First-principles data

| Formula | Symmetry | Theory | Result |
|---|---|---|---|
| Ca3Mn3(AsO4)4 | P21/c, monoclinic | r²SCAN+U | volume of the unit cell (52 atoms) 727.0 Å³ |
| GaAlSb2 | Cm, monoclinic | r2SCAN | unit cell volume 233.8 Å³; number of formula units Z 2; volume per atom 29.23 Å³ |
| Sr2BiNbO6 | C2/m, monoclinic | PBEsol | unit cell volume 292.2 Å³; number of atoms in the cell 20 |
| Ba2YbTaO6 | I4/m, tetragonal | r2SCAN | volume of the conventional unit cell (20 atoms) 296.0 Å³ |
| Ta12V | R-3m | r2SCAN | conventional cell volume (hexagonal axes) 708.2 Å³; number of formula units Z 3 |
| cadmium indium selenide | I4/m, tetragonal | r2SCAN | cell volume V 414.3 Å³; number of formula units Z 2 |
| CdPb4S3Se2 | I4/mmm, tetragonal | PBEsol | unit cell volume (Z = 2) 517.5 Å³ |
| Na5Fe6Ge2As4 | Cm, monoclinic | r2SCAN | volume of the unit cell 673.2 Å³; number of formula units Z 2 |
| Ba2V2Te2O11 | P21/m, monoclinic | PBE+D3 | cell volume V (Z = 2) 553.5 Å³; volume per atom 16.28 Å³ |
| Cd2Zn3S5 | R3m, rhombohedral | PET-OMAD-S (machine-learned potential) | volume of the conventional unit cell (hexagonal axes) 640.4 Å³; number of atoms in the cell 30 |
| calcite-type scandium orthoborate | - | PBEsol | volume of the unit cell (hexagonal axes) 298.1 Å³; number of atoms in the cell 30 |
| SiGe5N8 | Cc, monoclinic | PBEsol | cell volume V 677.2 Å³; number of formula units Z 4 |